DFT results

TiNbAl in P6₃/mmc was studied in TM, where its conventional cell volume (Z = 2) equals 99.20 Å³.
Ba₂Ag₂Zn₄GaPb in C2 was studied in PET-MAD-S 1.6 (machine-learned potential), where its conventional cell volume equals 479.9 Å³ and its number of formula units Z equals 2.